Crystal, Symmetry, Method, Result
Si₄C₃Ge, Pmc2₁, hybrid DFT (HSE06), volume of the conventional unit cell (Z = 2) 198.5 Å³
Gd₂Cu₂O₂TeSe, P4mm, DFT (r2SCAN), unit cell volume (8 atoms) 142.6 Å³
ScIn₂Al, I4̄m2, r2SCAN-L, volume of the unit cell (8 atoms) 169.9 Å³; volume per atom 21.24 Å³
Pd₅Ni₄, Immm, DFT (PBEsol), conventional cell volume (18 atoms) 231.3 Å³
LiYPb, P6̄m2, DFT (r2SCAN), unit cell volume (9 atoms) 216.0 Å³
ScTi₃Co₄, P4/mmm, DFT (r2SCAN), unit cell volume 110.9 Å³; number of atoms in the cell 8
Cu₂HfS₂Cl₂, P3̄m1, r2SCAN+rVV10, cell volume V 139.3 Å³; number of atoms in the cell 7
Ti₃Pt₄Bi₄, I4̄2m, SevenNet-0+D3(BJ) (machine-learned potential), unit cell volume 495.6 Å³; number of formula units Z 2
NbGaN₂, P3m1, MS-PBEl, unit cell volume (Z = 1) 50.18 Å³
Mg₂Cd₂SSeTe₂, Pmm2, PET-OMat-S (machine-learned potential), cell volume V (8 atoms) 245.2 Å³; volume per atom 30.65 Å³
MoRh2Zn, I4/mmm, revTPSS, cell volume (Z = 2) 110.4 Å³; volume per atom 13.80 Å³
SmIn₆Ge, Pmma, DFT (r2SCAN), conventional cell volume 408.2 Å³; number of atoms in the cell 16
RuNi, P4/mmm, DFT (PBEsol), unit-cell volume (Z = 1) 23.82 Å³; volume per atom 11.91 Å³
1T-CrSe₂, -, rVV10, volume of the conventional unit cell 62.60 Å³; number of formula units Z 1
WTaRuNi, Pmmm, HISS, volume of the unit cell 56.51 Å³; number of atoms in the cell 4
Mg₃IrPt₂, Cmmm, DFT (r2SCAN), volume of the conventional unit cell 362.6 Å³; number of atoms in the cell 24